{"compound": "Zn3TeSe2", "space_group": "Imm2, no. 44", "method": "r2SCAN+rVV10", "magnetic moment [μB/formula unit]": 0.00}
{"compound": "Ni3Zn", "space_group": "Pm-3m, no. 221", "method": "r²SCAN", "magnetic moment [μB/formula unit]": 1.46}
{"compound": "In5S5Cl", "space_group": "P2_1/m, no. 11", "method": "r2SCAN+rVV10", "magnetic moment [μB/formula unit]": 0.00}
{"compound": "K3Ag(SCN)4", "space_group": "P21/c", "method": "r²SCAN", "magnetic moment [μB/formula unit]": 0.00}
{"compound": "Mn2GaB2", "space_group": "Cmmm", "method": "GGA-PBEsol", "remark": "other calculations of this phase find no net moment", "magnetic moment [μB/formula unit]": 0.74}
{"compound": "Ta2NbCrV2C4", "space_group": "Pm, no. 6", "method": "GGA-PBE", "magnetic moment [μB/formula unit]": 0.28}
{"compound": "magnesia", "method": "r2SCAN+U", "magnetic moment [μB/formula unit]": 0.00}
{"compound": "KZr30Ge6Si2N10Te4", "space_group": "Amm2, no. 38", "method": "r²SCAN", "magnetic moment [μB/formula unit]": 0.00}
{"compound": "AgBi4S7", "space_group": "Cm, no. 8", "method": "r2SCAN+rVV10", "magnetic moment [μB/formula unit]": 0.00}
{"compound": "PuSb2", "space_group": "Cmce", "method": "PBEsol+SOC", "remark": "other calculations of this phase find no net moment", "magnetic moment [μB/formula unit]": 4.55}
{"compound": "CoPt3Fe4", "space_group": "C2/m, no. 12", "method": "HSEsol", "remark": "another spin order may be lower", "magnetic moment [μB/formula unit]": 16.01}
{"compound": "monoclinic nickel(II) tungstate", "method": "LAK", "remark": "other calculations of this phase find no net moment", "magnetic moment [μB/formula unit]": 2.00}
{"compound": "TlPuS2", "space_group": "P6_3/mmc, no. 194", "method": "r2SCAN+rVV10", "magnetic moment [μB/formula unit]": 0.00}
{"compound": "La2PtSi3", "space_group": "Fmmm, no. 69", "method": "r²SCAN", "magnetic moment [μB/formula unit]": 0.00}
{"compound": "Hg2O", "space_group": "C2/c", "method": "r²SCAN", "magnetic moment [μB/formula unit]": 0.00}
{"compound": "LaNi3Au2", "space_group": "P6/mmm", "method": "GGA-PBEsol", "magnetic moment [μB/formula unit]": 0.00}
{"compound": "RbAuO", "space_group": "I4/mmm", "method": "r2SCAN+rVV10", "magnetic moment [μB/formula unit]": 0.00}
{"compound": "CuSc2InS4", "space_group": "P2/m, no. 10", "method": "r2SCAN+rVV10", "magnetic moment [μB/formula unit]": 0.00}
{"compound": "CaCr(CO3)2", "space_group": "P-1", "method": "r2SCAN+U", "magnetic moment [μB/formula unit]": 0.00}
{"compound": "InNbO3", "space_group": "R-3, no. 148", "method": "r²SCAN", "magnetic moment [μB/formula unit]": 0.00}
{"compound": "LiRuO3", "space_group": "R3c, no. 161", "method": "r²SCAN", "magnetic moment [μB/formula unit]": 0.00}
{"compound": "Sr2TiGeO6", "space_group": "Fm-3m", "method": "GGA-PBEsol", "magnetic moment [μB/formula unit]": 0.00}
{"compound": "Co2Ni4Ge3", "space_group": "Pnma, no. 62", "method": "r²SCAN", "magnetic moment [μB/formula unit]": 0.00}
{"compound": "SbSe", "space_group": "P-3m1, no. 164", "method": "r2SCAN+rVV10", "magnetic moment [μB/formula unit]": 0.00}
{"compound": "Na4Sr2TiAs4", "space_group": "Cmc21", "method": "HSE06", "magnetic moment [μB/formula unit]": 0.00}
{"compound": "Ca2Zr3C2O3", "space_group": "R-3m, no. 166", "method": "r²SCAN", "magnetic moment [μB/formula unit]": 0.00}
{"compound": "Ti3Mo2Zn", "space_group": "P-3m1, no. 164", "method": "r²SCAN", "magnetic moment [μB/formula unit]": 0.00}
{"compound": "YCu2Ge2", "space_group": "I4/mmm, no. 139", "method": "r²SCAN", "magnetic moment [μB/formula unit]": 0.00}
{"compound": "CsFe2SbP", "space_group": "Cmcm, no. 63", "method": "TM", "remark": "another spin order may be lower", "magnetic moment [μB/formula unit]": 1.50}
{"compound": "LiAgBr2", "space_group": "Pmc2_1, no. 26", "method": "r2SCAN+rVV10", "magnetic moment [μB/formula unit]": 0.00}
{"compound": "LiCoSi2O6", "space_group": "C2/c, no. 15", "method": "r²SCAN", "magnetic moment [μB/formula unit]": 0.00}
{"compound": "SiOS3", "space_group": "R-3, no. 148", "method": "r2SCAN+rVV10", "magnetic moment [μB/formula unit]": 0.00}